Within r2SCAN, ferrielectric copper indium phosphorus sulfide is found to have a volume of the unit cell of 880.4 Å³ and a number of formula units Z of 4.
Within HSE06, Li₂MnSiO₄(O₂) in P2₁/m, no. 11 is found to have a volume of the conventional unit cell (Z = 2) of 185.8 Å³.
Within rev-vdW-DF2, V2SSeTe2 in P3m1 is found to have a conventional cell volume of 128.9 Å³ and a number of atoms in the cell of 6.
RhIrCu6 in P4/mmm was studied in PET-OMat-S (machine-learned potential), where its unit-cell volume equals 100.3 Å³ and its number of formula units Z equals 1.
Within r2SCAN+rVV10, Cs2BeCrCl6 in P21/m is found to have a conventional cell volume of 580.4 Å³ and a number of formula units Z of 2.
Within PBE, NaMgSi in P4/nmm, no. 129 is found to have a conventional cell volume (Z = 2) of 141.7 Å³.
CdZnTe₂ in P3m1, no. 156 was studied in PBE, where its unit cell volume equals 130.1 Å³ and its number of formula units Z equals 1.
Within r2SCAN, BaSn(AsO₄)₂ in P321, no. 150 is found to have a unit-cell volume (12 atoms) of 183.4 Å³ and a volume per atom of 15.28 Å³.
Within PBEsol, MgZn₂V₂O₈ in C2/m, no. 12 is found to have a unit cell volume (26 atoms) of 285.4 Å³.
CsRb₄Cl₅ in Immm, no. 71 was studied in HSE06, where its unit-cell volume equals 766.0 Å³, its number of formula units Z equals 2 and its volume per atom equals 38.30 Å³.
NaBrCl₂ in R3̄m, no. 166 was studied in PBEsol, where its volume of the conventional unit cell (hexagonal axes, Z = 3) equals 307.4 Å³.
Ba₄Hf₃ZrO₁₂ in P4/mmm, no. 123 was studied in r2SCAN, where its unit cell volume (20 atoms) equals 293.0 Å³.
Within LDA, CuSbI₄ in P2/m, no. 10 is found to have a volume of the unit cell of 195.0 Å³ and a number of atoms in the cell of 6.
Within r2SCAN, Na₄MgGa₁₀Ge(N₃)₄N₁₂ in Cmc2₁, no. 36 is found to have a unit cell volume of 1925 Å³ and a number of atoms in the cell of 160.
Ba₂ZrTiO₆ in Pmm2, no. 25 was studied in MACE-MPA-0 (machine-learned potential), where its cell volume V equals 145.0 Å³ and its number of formula units Z equals 1.
Ni₃Sn₄ in P1̄, no. 2 was studied in PBEsol, where its unit cell volume equals 122.2 Å³ and its number of formula units Z equals 1.